AlInZnTe2Se2 (P1, triclinic)
functional: r2SCAN and r2SCAN+rVV10
remark: signs depend on the cell's orientation
electronic contribution to the Pockels coefficient r63: 3.56 pm/V
electronic contribution to the Pockels coefficient r52: 3.56 pm/V
electronic contribution to the Pockels coefficient r41: 3.47 pm/V
electronic contribution to the Pockels coefficient r11: 0.55 pm/V
electronic contribution to the Pockels coefficient r53: 0.39 pm/V
electronic contribution to the Pockels coefficient r42: -0.67 pm/V

lithium strontium tin sulfide Li2SrSnS4 (I-42m, tetragonal)
functional: r²SCAN
remark: signs depend on the cell's orientation
electronic contribution to the Pockels coefficient r63: 1.45 pm/V
electronic contribution to the Pockels coefficient r41: 1.49 pm/V

MgCu2SiSe3S (Cm, monoclinic)
functional: r²SCAN
remark: signs depend on the cell's orientation
electronic contribution to the Pockels coefficient r42: -0.88 pm/V
electronic contribution to the Pockels coefficient r51: 0.67 pm/V
electronic contribution to the Pockels coefficient r23: -0.95 pm/V
electronic contribution to the Pockels coefficient r13: 0.74 pm/V
electronic contribution to the Pockels coefficient r33: -0.41 pm/V
electronic contribution to the Pockels coefficient r62: 0.08 pm/V

Ba2LaInO5 (Cmc21)
functional: r²SCAN
remark: signs depend on the cell's orientation
electronic contribution to the Pockels coefficient r42: -0.24 pm/V
electronic contribution to the Pockels coefficient r13: 0.42 pm/V
electronic contribution to the Pockels coefficient r51: 0.46 pm/V
electronic contribution to the Pockels coefficient r23: -0.22 pm/V
electronic contribution to the Pockels coefficient r33: 0.07 pm/V